DFT results

Formula & Symmetry & Functional & Result \\
\hline
Na2Zn7Al & P-4m2 & SevenNet-0 (machine-learned potential) & unit cell volume 191.0 Å³; number of formula units Z 1; volume per atom 19.10 Å³ \\
TiZnSn & #65 & r2SCAN meta-GGA & unit cell volume (Z = 4) 211.0 Å³ \\
Rb2NpBr2Cl4 & #139 & r2SCAN+U & unit cell volume (Z = 2) 605.0 Å³ \\
CsCu3O2 & P-3m1 & HSE06 hybrid DFT & unit cell volume (6 atoms) 135.2 Å³ \\
Cd4ZnSTe4 & #160 & DFT-LDA & unit cell volume (hexagonal axes) 910.7 Å³; number of formula units Z 3 \\
Ca6Al2Bi & #71 & r2SCAN meta-GGA & unit cell volume (36 atoms) 1173 Å³; volume per atom 32.59 Å³ \\
CdMnSe2 & #141 & DFT (PBE) & unit cell volume (Z = 8) 695.4 Å³ \\
Li3AsF6 & #1 & r2SCAN meta-GGA & unit cell volume (Z = 2) 220.8 Å³ \\
WRu2Al & #225 & PET-MAD-S 1.6 (machine-learned potential) & unit cell volume 227.4 Å³; number of formula units Z 4; volume per atom 14.21 Å³ \\
Cs2PbSn2Te4 & C2/m & HSE06 hybrid DFT & unit cell volume (Z = 2) 736.2 Å³ \\
Ca2VO3 & #71 & HISS & unit cell volume 147.7 Å³; number of atoms in the cell 12 \\
Pb5GeSe3S3 & #123 & DFT (PBEsol) & unit cell volume (Z = 1) 313.1 Å³ \\